First-principles data

BeCd3Se2Te2 (Cmm2)
functional: PET-OMAD-S (machine-learned potential)
remark: without LO-TO splitting
maximum zone-center phonon frequency (no LO-TO splitting): 424 1/cm

γ-Ca2SiO4, chlorine atom occupying an oxygen lattice site, on the 8d position, fractional coordinates 0.16, 0.56, 0.3
functional: r²SCAN with HSE06 band edges
ZPL (h⁺ capture at q = -1): 4.55 eV
lattice reorganization energy λ (h⁺ capture, initial q = -1): 1.47 eV
⟨ħω⟩ (h⁺ capture, initial q = -1): 67 meV
lower-bound estimate of the Huang–Rhys parameter S for hole trapping in charge state -1: 22.0
classical barrier for nonradiative hole capture in charge state -1: 1.62 eV
free-to-bound emission peak (radiative hole capture, initial q = -1): 3.09 eV